DFT results

According to r²SCAN+SOC, electrons in InGa3N4 (Cm) has a Seebeck coefficient at 600 K and a carrier concentration of 1e+18 cm⁻³ of -337 μV K⁻¹, a Seebeck coefficient at 600 K and a carrier concentration of 1e+19 cm⁻³ of -157 μV K⁻¹ and a Seebeck coefficient at 600 K and a carrier concentration of 1e+20 cm⁻³ of -49 μV K⁻¹.
According to r²SCAN, Cu3AsS4 (#31) has a bulk-to-shear modulus ratio of 2.21, a P-wave velocity V_P of 5.38 km s⁻¹, a transverse elastic wave velocity v_t of 2.86 km s⁻¹, a v_m of 3.20 km s⁻¹, a T_D of 362 K and a minimum lattice thermal conductivity of 0.90 W m⁻¹ K⁻¹. As measured, Cu3AsS4 (phase not stated) has a longitudinal speed of sound of 5.5 km/s (298 K, ultrasound) and a transverse speed of sound of 3.3 km/s (298 K, ultrasound).
At the r²SCAN level, a dilute Ti dopant in NiPdSi2 (#11) (remark: it replaces Ni; with a chemical potential of -0.87 eV for the replaced atom) shows an enthalpy of dissolution of the solute from its elemental form of -0.18 eV.
At the HISS level, a beryllium dopant on a germanium site in Mn3Ge (#194) (25% Be substitution) shows a density of states within about 0.4 eV of the Fermi energy of 0.361 states/eV per atom, a spin polarisation near the Fermi level of -38.84 %, a total magnetic moment per cell of 52.21 μB and a largest single-site spin moment (m_max) of 4.453 μB.
At the r²SCAN+rVV10 level, Y2CuTe (#63) shows a stiffness coefficient c44 of 40.0 GPa, a stiffness coefficient c55 of 66.4 GPa and a stiffness coefficient c66 of 22.9 GPa.
At the r²SCAN level, TaNb2Zn (#99) shows an imaginary part of the dielectric constant due to interband transitions at 3 eV of 22 and an imaginary part of the dielectric constant due to interband transitions at 5 eV of 13.
At the r²SCAN+U level, SnV3O8 (#1) shows a specific isochoric heat capacity c_v at T = 298 K of 0.546 kJ/(kg K).
At the TASK level, Sn3S5Se (#157) shows a hole effective mass (harmonic mean over directions) of 1.453 m0.